DFT results

orthorhombic BaCaZr2O6 (Imm2)
functional: rigid-ion Morse (force field)
unit cell volume: 280.7 Å³
number of formula units Z: 2
volume per atom: 14.04 Å³

WNi2P4 (P-6m2)
functional: DFT-r2SCAN
unit-cell volume: 97.51 Å³
number of atoms in the cell: 7

orthorhombic InSn2S4 (Cmmm)
functional: r²SCAN+rVV10
cell volume V (Z = 2): 332.8 Å³

hexagonal Ti2InN (P6_3/mmc)
functional: DFT-r2SCAN
volume of the unit cell (8 atoms): 114.5 Å³

orthorhombic TiWMo2Si8 (Pmmm)
functional: r²SCAN+SOC
volume of the conventional unit cell: 162.1 Å³
number of formula units Z: 1

triclinic Na3Pu2F12 (P1)
functional: DFT-r2SCAN
unit cell volume: 221.7 Å³
number of formula units Z: 1

hexagonal Zr6NiBi2 (P-62m)
functional: DFT-r2SCAN
unit cell volume (9 atoms): 199.4 Å³

orthorhombic BaYCuTe3 (Cmcm)
functional: r²SCAN+rVV10
unit cell volume (Z = 4): 743.3 Å³

BaLu2O4 (Cmcm)
functional: HSEsol
unit cell volume (Z = 4): 410.5 Å³

tetragonal MnSn4Se5 (I4)
functional: r²SCAN+rVV10
unit cell volume: 518.2 Å³
number of formula units Z: 2

Ca4Mg2Ag5 (Ibam)
functional: DFT-r2SCAN
unit-cell volume: 1056 Å³
number of formula units Z: 4

tetragonal LiCd2GaTe4 (I-42m)
functional: SCAN+rVV10
cell volume: 512.3 Å³
number of atoms in the cell: 16